DFT results

When PtRhCa₂N (space group P4/mmm, #123) is calculated with DFT-r2SCAN, the cell volume is 91.50 Å³ and the number of formula units Z is 1. We ran RPBE on Ni₂Pt₃Co₂Pd (space group P4mm, #99) and found that its unit cell volume is 109.9 Å³ and its number of formula units Z is 1.